Simulation summary

At the PBEsol+DMFT level, FeS (P4/nmm) (+2% uniaxial strain along [100], other dimensions held) shows a largest long-lived d-shell local moment in the paramagnetic state of 0.289 μB, a highest instantaneous on-site magnetic moment of the d electrons of 1.819 μB and a ratio of the quasiparticle effective mass to the band mass of 1.442.

At the PBEsol+DMFT level, Sr2RhCdN (#123) (ε_[001] = -1%, uniaxial) shows a largest long-lived d-shell local moment in the paramagnetic state of 0.052 μB, a highest instantaneous on-site magnetic moment of the d electrons of 1.147 μB and a ratio of the quasiparticle effective mass to the band mass of 1.031.